Computed values

Sr₄Se₃S in R3̄m, Sr self-interstitial (Srᵢ), in the growth environment that most promotes this defect by r²SCAN+rVV10 with HSE06 band edges (remark: further charges may be stable) => formation energy with Fermi level in mid gap 1.98 eV
Li₂O₂ in P6̄2m, Li-site vacancy (V_Li), 3g site at fractional coordinates 0.64, 0, 0.5, in equilibrium with the competing phases the host would decompose into by r²SCAN with HSE06 band edges (remark: further charges may be stable) => formation energy with Fermi level in mid gap -0.18 eV